Computed values

Crystal	Space group	System	Method	Remark	Result
C36 TaCo2	#194	-	r2SCAN + SOC	-	magnetic hardness parameter 1.26; bound on the energy product 194 kJ/m³; spin magnetisation 0.99 T
orthorhombic MoGeSi	#22	on the lattice of TiGeSi	HISS	doubtful	calculated band gap 0.21 eV